- orthorhombic ordered In$_{0.75}$Ga$_{0.25}$P$_{0.25}$Sb$_{0.75}$ (Pmm2): r2SCAN+rVV10 volume of the conventional unit cell 245.5 Å³, number of atoms in the cell 8
- InZr2CS2 (P-3m1): r²SCAN volume of the conventional unit cell (6 atoms) 113.8 Å³, volume per atom 18.97 Å³
- PbCuOSe (P4/nmm): GGA-PBEsol volume of the conventional unit cell 150.9 Å³, number of formula units Z 2
- CrVO4-type InVO$_4$: r2SCAN+rVV10 volume of the conventional unit cell (24 atoms) 320.2 Å³
- orthorhombic CsC$_8$ (Fddd): RPBE volume of the conventional unit cell (72 atoms) 1075 Å³
- tetragonal LaPdMnGe$_2$ (I$\bar{4}$m2): SevenNet-l3i5 (machine-learned potential) volume of the conventional unit cell (10 atoms) 193.1 Å³
- Ruddlesden-Popper Ca$_3$Ti$_2$O$_7$: HSEsol volume of the conventional unit cell 554.9 Å³, number of formula units Z 4, volume per atom 11.56 Å³
- YScHfSe5 (P3m1): r2SCAN+rVV10 volume of the conventional unit cell 208.2 Å³, number of formula units Z 1, volume per atom 26.02 Å³
- AgCu2Al4 (R-3m): PET-OMAD-S (machine-learned potential) volume of the conventional unit cell (hexagonal axes, Z = 3) 309.3 Å³, volume per atom 14.73 Å³
- orthorhombic ZnAlNO (Pmc2$_1$): PET-OMat-S (machine-learned potential) volume of the conventional unit cell (8 atoms) 91.24 Å³
- ThCr2Si2-type BaRh2As2 (I4/mmm): HISS volume of the conventional unit cell 208.4 Å³, number of atoms in the cell 10
- rhombohedral CsAcOSe (R3m): r²SCAN volume of the conventional unit cell (hexagonal axes, Z = 3) 366.3 Å³
- tetragonal SrCa$_2$NSb (P4/mmm): PET-OMAD-S+D3(BJ) (machine-learned potential) volume of the conventional unit cell (Z = 1) 113.9 Å³
- cubic ordered Ga$_{0.875}$Al$_{0.125}$As (F$\bar{4}$3m): r²SCAN volume of the conventional unit cell 1457 Å³, number of atoms in the cell 64
- orthorhombic Ti$_3$Pd$_2$Pt$_3$ (Immm): r²SCAN volume of the conventional unit cell 245.8 Å³, number of formula units Z 2, volume per atom 15.36 Å³
- Ge3Si (P3m1): GFN1-xTB (tight binding) volume of the conventional unit cell (8 atoms) 189.9 Å³
- monoclinic Sr$_2$Ag$_2$Ga (C2/c): PET-OMAD-S (machine-learned potential) volume of the conventional unit cell (20 atoms) 513.1 Å³
- monoclinic SrPdSi (P2$_1$/c): r²SCAN volume of the conventional unit cell (Z = 4) 276.2 Å³
- cubic Na$_2$MgRuH$_6$ (Fm$\bar{3}$m): r²SCAN volume of the conventional unit cell 382.0 Å³, number of atoms in the cell 40, volume per atom 9.550 Å³
- BeZn4S4Se (R3m): PET-OMAD-S+D3(BJ) (machine-learned potential) volume of the conventional unit cell (hexagonal axes) 548.8 Å³, number of atoms in the cell 30
- tetragonal HfNiRh$_2$ (P4/mmm): r²SCAN volume of the conventional unit cell (4 atoms) 57.20 Å³
- LaInN (P4/nmm): r2SCAN+rVV10 volume of the conventional unit cell 153.7 Å³, number of formula units Z 2
- hexagonal Ni$_2$C (P6$_3$/mmc): GGA-PBEsol volume of the conventional unit cell 53.62 Å³, number of formula units Z 2, volume per atom 8.937 Å³
- cubic Zn$_4$TeI$_6$ (F$\bar{4}$3m): r²SCAN volume of the conventional unit cell 1777 Å³, number of formula units Z 4, volume per atom 40.38 Å³
- hexagonal ZrNi$_2$Cd$_3$ (P6/mmm): LDA volume of the conventional unit cell (Z = 1) 99.87 Å³
- Cs2InF5 (P4/mmm): GAM volume of the conventional unit cell (Z = 1) 199.5 Å³
- tetragonal PbZnTe$_2$ (I4/mcm): GGA-PBE volume of the conventional unit cell (16 atoms) 462.1 Å³
- D022 VAl$_3$: GGA-PBEsol volume of the conventional unit cell (Z = 2) 115.4 Å³
- Pb2SnSTeSe (C2, monoclinic): TM volume of the conventional unit cell 345.8 Å³, number of formula units Z 2
- orthorhombic SrSbF$_5$ (Pbcm): r²SCAN volume of the conventional unit cell 433.2 Å³, number of atoms in the cell 28
- Hf3Ir (I-42m): r²SCAN volume of the conventional unit cell 642.9 Å³, number of atoms in the cell 32, volume per atom 20.09 Å³
- orthorhombic MgZn$_5$O$_6$ (Cmc2$_1$): HSE06 volume of the conventional unit cell (Z = 4) 571.7 Å³